Within r²SCAN+rVV10, amorphous Si57Al43 oxynitride with 40% N (remark: a learned potential made the glass) is found to have a density of 2.868 g/cm³, a Young's modulus of 152.031 GPa, a mean coordination of the cations of 4.136, a mean bond length of 1.755 Å and a formation energy of -2.222 eV/atom.

Lu2ZnTiO6 (R-3) was studied in r²SCAN, where its density equals 8.016 g/cm³, its mean distance to the nearest neighbour equals 2.010 Å, its lattice constant a equals 5.462 Å, its lattice constant c equals 13.45 Å and its mean distance from the Lu site to its 3 nearest neighbours equals 2.158 Å.

Zn$_3$V$_2$O$_8$ (P$\bar{1}$) was studied in r²SCAN, where its density equals 4.43 g/cm³, its energy above competing phases equals 24 meV/atom and its cohesive energy equals 4.93 eV/atom. As measured, Zn3V2O8 (Cmce) has a density of 5000 kg/m³.

Within r²SCAN+rVV10, sulvanite-type Cu$_3$NbTe$_4$ is found to have a density of 6.38 g/cm³, an energy above competing phases of -80 meV/atom and a cohesive energy of 3.95 eV/atom.

Within r²SCAN+rVV10, Hg$_2$Zn$_3$O$_5$ (Pc) is found to have a density of 8.41 g/cm³, an energy above competing phases of 27 meV/atom and a cohesive energy of 3.23 eV/atom.

ZrTi$_2$Pt$_2$NiGe$_3$ (P1) (P1 order with 50% unlike pairs) was studied in HSE, where its density equals 9.164 g/cm³, its mean distance to the nearest neighbour equals 2.493 Å, its lattice constant a equals 7.225 Å, its lattice constant b equals 7.236 Å and its lattice constant c equals 7.251 Å.

Within r²SCAN, NaCoC (Cmce) is found to have a density of 3.70 g/cm³, an energy above competing phases of 318 meV/atom, a cohesive energy of 4.15 eV/atom and a states at Fermi level of 0.18 per eV per atom.

CaLa$_2$Co (R3m) was studied in r²SCAN, where its density equals 4.53 g/cm³.

Within r²SCAN, Sc2Pd3Si2 (Pbam) is found to have a density of 6.85 g/cm³, an energy above competing phases of -3 meV/atom, a cohesive energy of 5.22 eV/atom and a states at Fermi level of 0.30 per eV per atom.

ScMoAl (Pnma) was studied in r²SCAN, where its density equals 5.04 g/cm³, its energy above competing phases equals 127 meV/atom, its cohesive energy equals 4.64 eV/atom and its states at Fermi level equals 0.72 per eV per atom.

Within r²SCAN, NbRu$_4$Al$_3$ (I4$_1$/amd) is found to have a density of 8.622 g/cm³, a mean distance to the nearest neighbour of 2.611 Å, a lattice constant a of 6.058 Å and a lattice constant c of 12.13 Å.

SrIr5Ge3 (P63/m) was studied in r²SCAN, where its density equals 14.25 g/cm³, its energy above competing phases equals 41 meV/atom, its cohesive energy equals 5.88 eV/atom and its states at Fermi level equals 0.47 per eV per atom.